Calculated properties

1. Sr2ZrO4 (Pbam, No. 55), (010)-oriented surface, SrO termination above O, from the bulk band edges: r²SCAN surface electron affinity 0.3 eV
2. PbSnTe2 (R3m, No. 160), In substituting for Sn, optimal growth conditions for forming the defect: r2SCAN+rVV10 with HSE06 band edges formation energy with Fermi level in mid gap 0.19 eV
3. MoNi9Al2 (P4/mmm, No. 123): r²SCAN formation energy -0.3 eV/atom
4. tolbachite (copper(II) chloride), isolated sheet, 3L: r2SCAN+D3(BJ) surface electron affinity 6.4 eV
5. RhSb2 (P21/c), Te on Sb's site, site 4e at 0.35 0.64 0.13, in the growth that favours it most: r2SCAN with HSE06 band edges formation energy with Fermi level in mid gap 0.13 eV
6. MgFe4(PO4)4 (P-1, No. 2): r2SCAN+U formation energy -2.2 eV/atom
7. Ag2CdSiSe4 (I-42m, No. 121): r2SCAN+rVV10 bulk modulus 57 GPa
8. HfPd4Pt3 (Immm, No. 71): r²SCAN volume 16 Å³/atom
9. Ba2ZnN2 (I4/mmm, No. 139), vacancy on the Zn sublattice: r2SCAN with HSE06 band edges zero phonon line (electron capture at charge +3) 0.90 eV, relaxation energy (electron capture at charge +3) 0.66 eV, mean phonon energy (electron capture at charge +3) 74 meV, classical barrier to nonradiative capture (electron capture at charge +3) 0.02 eV
10. rhombohedral C60 polymer (carbon): r2SCAN+rVV10 gap slope with pressure -42.2 meV/GPa, computed gap slope with log volume 1.63 eV, hydrostatic bulk modulus 38.6 GPa [lab value: C (diamond, Fd-3m): pressure slope of the gap 5 meV/GPa (indirect gap), bulk modulus 460 GPa]
11. half-Heusler HfRhBi, n-type carriers: HSE06+SOC highest power factor over relaxation time (300 K) 21 ×10¹⁰ W/(m K² s), highest power factor over relaxation time (600 K) 53 ×10¹⁰ W/(m K² s), highest power factor over relaxation time (900 K) 84 ×10¹⁰ W/(m K² s)
12. Eu3SiO6 (Cmc21, No. 36): r²SCAN states at the Fermi level 0.99 per eV per atom
13. HfNiRhPt (Pmmm, No. 47): r²SCAN shear modulus 115 GPa, Young's modulus 296 GPa, Poisson ratio 0.28, density 15.2 g/cm³, hydrostatic bulk modulus 226 GPa, universal anisotropy index 0.33
14. TlCuMnS2 (I-4m2, No. 119): r2SCAN shifted to the HSE06 gap refractive index at long wavelengths 2.83, electronic permittivity 8.02, refractive index at 589 nm 3.30, birefringence at long wavelengths 0.142, birefringence at 589 nm 0.236, onset of direct absorption at 1 per μm 2.20 eV
15. YInSnBr6 (P312, No. 149): SOGGA hole mass (harmonic mean over directions) 1.310 m_e
16. Nb2ZnAl3 (P63/mmc, No. 194): r²SCAN reflectance (450 nm) 52 %, reflectance (550 nm) 52 %, reflectance (633 nm) 55 %, reflectance (650 nm) 55 %